Formula, Space group, Method, Result
BeSnAsP, "I2₁2₁2₁, #24", HSE06 with spin–orbit coupling, undoped carriers of each sign (900 K) 1.3e+16 per cm³
LuRuIrGa₂, "I4̄m2, #119", HSE06, computed band gap 0.00 eV